Computed values

With r²SCAN with HSE06 band edges, we obtain for Ti on Ta's site in Sr4Ta2O9 (space group P63/m) (in the growth that favours it most) a formation energy ΔEf with the Fermi level at the center of the bandgap of -0.03 eV.

Calculations on Sn on Ga's site in RuGa2 (space group Fddd) (in the growth that favours it most) with r²SCAN with HSE06 band edges yield a formation energy ΔEf with the Fermi level at the center of the bandgap of 1.07 eV.